crystal	symmetry	case	functional	remark	result
VWMo2(110) surface	No. 225	top layer VWMo2, then VWMo2	r²SCAN	-	surface energy per unit area 3.2 J/m2
K3Sr2OsO6	No. 12	-	r²SCAN	-	splitting between the top valence band and the next same-spin band 0.00 eV
Sc3Sn7	Cmmm	-	r²SCAN	-	plasma frequency 3.98 eV; Fermi velocity v_F (rms) 6.50 ×10⁵ m/s; ρ_0λ product 22.4 ×10⁻¹⁶ Ω m²; minimum plasma energy ħω_p 2.96 eV; plasma frequency along the direction where it is highest 4.53 eV; resistivity–mean free path product along the best axis 18.2 ×10⁻¹⁶ Ω m²
Cs2InVI6	No. 12	-	r²SCAN+U+rVV10	-	hole mass 14° off the a-axis 0.43 m0; m_h* along b 0.52 m0; m* of holes at 14° from the normal to (001) 0.53 m0
MgZr6O12	No. 148	-	HSE	-	calculated band gap in one spin channel 5.52 eV
PdSeO3	P21/m	O 1s core level, reference: IrO2, in space group 136	r²SCAN	-	core-level binding energy referenced to the VBM 530.29 eV; core-level shift (CLS) 0.29 eV; ΔBE (initial-state contribution) -0.86 eV; screening contribution to the core-level shift 1.15 eV
La3CuZn2	No. 65	-	r²SCAN	-	interband part of Im ε(ω) at a photon energy of 3 eV 8.1; interband part of Im ε(ω) at a photon energy of 5 eV 6.6
Sc6Mg5Zn	No. 65	-	r²SCAN	-	plasma frequency 3.30 eV; Fermi velocity v_F (rms) 3.10 ×10⁵ m/s; ρ_0λ product 15.4 ×10⁻¹⁶ Ω m²; minimum plasma energy ħω_p 2.98 eV; plasma frequency along the direction where it is highest 3.51 eV; resistivity–mean free path product along the best axis 13.7 ×10⁻¹⁶ Ω m²
YMgAl	Imma	-	r²SCAN	-	ΔE_f -0.3 eV/atom
Nb2SnReSe8	Cm	+2.25% uniaxial strain along [010]	rev-vdW-DF2	-	volume 23 Å3/atom
Sr2MgBiSb	No. 36	-	r²SCAN+rVV10	-	formation energy relative to the convex hull 1 meV atom⁻¹; crystal binding energy relative to isolated atoms 3.25 eV/atom; volumetric mass density 5.08 g/cm³; formation energy per atom including spin-orbit coupling -1.032 eV/atom
Rb2HfI2Cl4	No. 139	-	r²SCAN+rVV10	-	formation energy relative to the convex hull 20 meV atom⁻¹; crystal binding energy relative to isolated atoms 3.85 eV/atom; volumetric mass density 4.13 g/cm³; formation energy per atom including spin-orbit coupling -2.012 eV/atom
Cu2HgSiTe3S	Cm	(11-1) surface, ending in half a plane of Hg over S, from the bulk band edges	HSE	-	E_vac − E_VBM 5.0 eV
La6CoRu	No. 148	-	r²SCAN	-	unscreened intraband plasma energy 2.46 eV; lowest of the three principal unscreened plasma energies 2.37 eV; energy of the lowest plasmon mode 9.67 eV; −ε′/ε″ (633 nm) 0.18; solar absorptance at zero transmittance 39 %; fraction of daylight transmitted by a 10-nm-thick film 24 %
spinel LiFeCr4O8	-	at 600 K	r²SCAN+U	-	median mean free path of heat-carrying phonons 79 nm; median v_g (heat carriers) 4.0 km s⁻¹; κ-weighted median phonon relaxation time 16 ps
Sr2NpHfS6	No. 14	-	r²SCAN	-	ΔE_f -2.1 eV/atom
Pb2ZrTiO6	No. 160	Ge atom occupying a Ti lattice site, in the growth that favours it most	r²SCAN with HSE06 band edges	further charges may be stable	ΔE_f(q = +2) with the Fermi energy at the VBM 0.57 eV; ΔE_f(q = +1) with the Fermi energy at the VBM 0.24 eV; ΔE_f(q = 0) with the Fermi energy at the VBM 0.33 eV
La(CN2)Cl	P21/m	-	r²SCAN	-	formation energy relative to the convex hull 0.0 meV atom⁻¹; crystal binding energy relative to isolated atoms 5.95 eV/atom; volumetric mass density 4.43 g/cm³
Nd2Tl	No. 194	-	r²SCAN	-	Nd 5d projected DOS at the Fermi level (states/eV per Nd atom) 0.97; Tl 6s projected DOS at the Fermi level (states/eV per Tl atom) 0.014; Tl 6p projected DOS at the Fermi level (states/eV per Tl atom) 0.39
Ag2CdSiSe2S2(001) surface	No. 5	top layer half a layer of Cd, then Se	r²SCAN	-	surface energy per unit area 0.5 J/m2
ordered CdSe0.8S0.2	No. 156	at 300 K	r²SCAN+rVV10	-	κ_L,a 4.6 W/mK; lattice thermal conductivity along the b axis 4.6 W/mK; lattice part of the thermal conductivity along c 3.7 W/mK
CoNiZn2	No. 123	-	GGA-PBEsol	without LO-TO splitting	maximum zone-center phonon frequency (no LO-TO splitting) 274 cm⁻¹
CaNiRuAs2	No. 119	-	r²SCAN	-	plasma frequency 3.47 eV; Fermi velocity v_F (rms) 3.86 ×10⁵ m/s; ρ_0λ product 17.5 ×10⁻¹⁶ Ω m²; minimum plasma energy ħω_p 3.02 eV; plasma frequency along the direction where it is highest 3.68 eV; resistivity–mean free path product along the best axis 15.4 ×10⁻¹⁶ Ω m²
ZnAl2TaS6	No. 26	-	r²SCAN+rVV10	-	volume 18 Å3/atom